crystal  space group  system  functional  lattice thermal conductivity within one 100 nm grain (a) [W/(m K)]  lattice thermal conductivity within one 100 nm grain (b) [W/(m K)]  lattice thermal conductivity within one 100 nm grain (c) [W/(m K)]
K2PrCl5  Pnma, #62  at 300 K  r2SCAN+rVV10  0.61  0.88  0.63